Simulation summary

We ran DFT (r2SCAN) on Sr₄Rh₂Zn₃ [C2/m] and found that its bare intraband plasma frequency ħω_p is 3.00 eV, its minimum unscreened plasma energy over polarizations is 2.45 eV, its lowest plasmon energy is 6.05 eV, its localized surface plasmon resonance quality factor −ε1/ε2 at 633 nm is 0.29, its solar absorptance αs (opaque) is 44 % and its fraction of daylight transmitted by a 10-nm-thick film is 42 %.
We ran r2SCAN+rVV10 on Ag₂BiTe₃ [Cmcm] and found that its bare intraband plasma frequency ħω_p is 3.93 eV, its minimum unscreened plasma energy over polarizations is 3.52 eV, its lowest plasmon energy is 14.71 eV, its localized surface plasmon resonance quality factor −ε1/ε2 at 633 nm is 0.02, its solar absorptance αs (opaque) is 37 % and its fraction of daylight transmitted by a 10-nm-thick film is 26 %.
When LaY₄ [I4/m] is calculated with DFT (r2SCAN), the bare intraband plasma frequency ħω_p is 2.35 eV, the lowest plasmon energy is 11.35 eV, the localized surface plasmon resonance quality factor −ε1/ε2 at 633 nm is 0.32, the solar absorptance αs (opaque) is 39 %, the fraction of daylight transmitted by a 10-nm-thick film is 28 % and the avg. Im ε_inter for λ from 800 to 2500 nm is 36.
When La₂Ag₃Zn [Pmm2] is calculated with DFT (r2SCAN), the bare intraband plasma frequency ħω_p is 3.91 eV, the minimum unscreened plasma energy over polarizations is 3.55 eV, the lowest plasmon energy is 10.78 eV, the localized surface plasmon resonance quality factor −ε1/ε2 at 633 nm is 1.2, the solar absorptance αs (opaque) is 31 % and the fraction of daylight transmitted by a 10-nm-thick film is 42 %.